Computed values

compound & space group & theory & remark & D(E) averaged from about 0.4 eV below to about 0.4 eV above EF [states/eV per atom] \\
\hline
6R-TaS₂ & - & HSE12s & - & 0.442 \\
Zr2FeAl3 & P63/mmc & DFT-LDA & not the ground state & 0.967 \\